First-principles data

1. hexagonal AlInO3 in P6_3/mmc, no. 194, at 300 K: r²SCAN median mean free path Λ of thermal energy carriers 100 nm, median phonon group velocity (heat-carrying modes) 3.7 km s⁻¹, median phonon lifetime (heat-carrying modes) 22 ps
2. hexagonal TaBaS3 in P6_3/mmc, no. 194: r²SCAN absorptive part of the interband relative permittivity at 0.5 eV 11, absorptive part of the interband relative permittivity at 0.75 eV 5.4, absorptive part of the interband relative permittivity at 1 eV 2.6, absorptive part of the interband relative permittivity at 1.25 eV 1.7, absorptive part of the interband relative permittivity at 1.5 eV 1.2, absorptive part of the interband relative permittivity at 2 eV 1.2
3. Cu2ZnGeTe4 in I-4: optPBE-vdW E_f -0.18 eV atom⁻¹
4. MoWS3Se, two-dimensional crystal, -1% uniaxial strain in its plane, at right angles to a shortest lattice vector: HSE (remark: doubtful) E_vac − E_VBM 6.26 eV
5. tetragonal Ga2BiSe4 in P4/nnc, no. 126: r²SCAN+rVV10 minimum gallium–selenium bond distance d_min 2.42 angstrom, minimum bismuth–selenium bond distance d_min 2.96 angstrom
6. Co2PtSn4 in R-3m, 119Sn Mössbauer spectrum: r²SCAN average isomer shift relative to CaSnO3 or SnO2 1.79 mm/s
7. monoclinic ZrCuNaTe2S in C2/m, no. 12: r²SCAN orbital-resolved DOS at EF for Cu 3d (eV⁻¹ per Cu atom) 0.023, orbital-resolved DOS at EF for Zr 4d (eV⁻¹ per Zr atom) 0.46, orbital-resolved DOS at EF for Te 5s (eV⁻¹ per Te atom) 0.002, orbital-resolved DOS at EF for Te 5p (eV⁻¹ per Te atom) 0.056, orbital-resolved DOS at EF for S 3p (eV⁻¹ per S atom) 0.037
8. cubic ScNaRb2Cl6 in Fm-3m, no. 225, on the lattice of Rb2NaAlCl6: evGW0@r²SCAN theoretical min. direct gap 8.114 eV, median ħω of optical transitions 14.61 eV
9. film of YNiSb(110) on cubic CdSe(110): r²SCAN+rVV10 interfacial work of separation 1.75 J/m², shortest interfacial contact distance 2.48 angstrom, interfacial dipole -0.87 eV
10. orthorhombic Pa3CeN4 in Cmmm, no. 65: r²SCAN minimum protactinium–nitrogen bond distance d_min 2.42 angstrom, minimum cerium–nitrogen bond distance d_min 2.54 angstrom
11. orthorhombic In3Zn2Ba3 in Cmcm, no. 63: r²SCAN R at λ = 450 nm 52 %, R at λ = 550 nm 45 %, R at λ = 633 nm 48 %, R at λ = 650 nm 50 %
12. orthorhombic InMgLaTe3 in Cmcm, no. 63: r²SCAN+rVV10 ΔE_hull 130 meV atom⁻¹, cohesion energy 3.80 eV atom⁻¹, density 5.26 g/cm^3, formation energy with SOC -1.091 eV atom⁻¹